Calculated properties

Within r²SCAN+rVV10, BeO(0001)A on Si2N2O(110), lattice match 2 is found to have a work of separation W_sep of 2.47 J/m², a shortest nearest-neighbor distance across the interface of 1.65 Å and an interface dipole of -3.41 eV.
ZrOS(110) on InP(110) was studied in r²SCAN+rVV10, where its work of separation W_sep equals 1.34 J/m², its shortest nearest-neighbor distance across the interface equals 2.43 Å and its interface dipole equals -0.193 eV.
HfH2(101) on GeS(100) was studied in r²SCAN+rVV10 (remark: this method failed a lab check: work of separation), where its work of separation W_sep equals 1.22 J/m².
Within r²SCAN+rVV10, TiO2(110) (P4_2/mnm) on NaHoS2(0001) is found to have a work of separation W_sep of 0.445 J/m², a shortest nearest-neighbor distance across the interface of 2.23 Å and an interface dipole of 1.68 eV.
Ta(110) on TaSi2(11−21) (C40 structure) was studied in r²SCAN+rVV10 (remark: this method failed its lab check), where its work of separation W_sep equals 4.34 J/m², its metal–substrate work of adhesion W_a (not exceeding 2σ_metal) equals 4.34 J/m² and its wetting angle equals 59 °.
Within r²SCAN+rVV10, PtGe(001) on In6S7(100) (remark: this method failed a lab check: work of separation) is found to have a work of separation W_sep of 1.26 J/m².
RbTbS2(0001) on Bi2Se3(0001) was studied in r²SCAN+rVV10, where its work of separation W_sep equals 0.29 J/m² and its shortest nearest-neighbor distance across the interface equals 3.67 Å.
Within r²SCAN+rVV10, InNbO4(010) on NaHF2(01-12) is found to have a work of separation W_sep of 0.60 J/m², a shortest nearest-neighbor distance across the interface of 2.20 Å and an interface dipole of 0.92 eV.
Within r²SCAN+rVV10, MnGa(001) on AlAs(110) (remark: this method failed a lab check: work of separation) is found to have a work of separation W_sep of 2.08 J/m².
Within r²SCAN+rVV10, Li(110) on LaNi2(110) is found to have a work of separation W_sep of 1.57 J/m², a shortest nearest-neighbor distance across the interface of 2.42 Å and a contact potential of 0.579 eV.
SnSe2(0001) on cubic GaN(111)A was studied in r²SCAN+rVV10, where its work of separation W_sep equals 0.76 J/m², its shortest nearest-neighbor distance across the interface equals 1.80 Å and its interface dipole equals 0.43 eV.
Within r²SCAN+rVV10, RuO2(100) on Ga2Se3(010) (remark: this method failed a lab check: work of separation) is found to have a work of separation W_sep of 0.743 J/m².
TiAl(101) bonded to CaO(110) was studied in r²SCAN+rVV10 (remark: this method failed a lab check: a work of adhesion's change between two substrates), where its work of separation W_sep equals 1.78 J/m², its metal–substrate work of adhesion W_a (not exceeding 2σ_metal) equals 1.78 J/m² and its wetting angle equals 97 °.
KYS2(10-14) on MgCl2(0001) was studied in r²SCAN+rVV10, where its work of separation W_sep equals 0.194 J/m², its shortest nearest-neighbor distance across the interface equals 3.28 Å and its interface dipole equals 0.230 eV.
CuNbO3(021) on hexagonal MoTe2(0001) was studied in r²SCAN+rVV10, where its work of separation W_sep equals 0.338 J/m², its shortest nearest-neighbor distance across the interface equals 2.91 Å and its interface dipole equals 0.345 eV.
Within r²SCAN+rVV10, Au(111) bonded to Hf-terminated HfB2(0001) is found to have a work of separation W_sep of 4.36 J/m², a metal–substrate work of adhesion W_a (not exceeding 2σ_metal) of 2.45 J/m², a wetting angle of 0 ° and an interfacial separation of 2.28 Å.
LaS(100) on fcc Co(111) was studied in r²SCAN+rVV10, where its work of separation W_sep equals 2.06 J/m², its shortest nearest-neighbor distance across the interface equals 2.59 Å and its contact potential equals -3.16 eV.
BeTe(110) on monoclinic Al2O3(100) was studied in r²SCAN+rVV10, where its work of separation W_sep equals 0.25 J/m², its shortest nearest-neighbor distance across the interface equals 3.38 Å and its interface dipole equals -0.35 eV.
Na(100) on TaP(101), lattice match 4 was studied in r²SCAN+rVV10, where its work of separation W_sep equals 1.82 J/m², its shortest nearest-neighbor distance across the interface equals 2.69 Å and its contact potential equals -2.91 eV.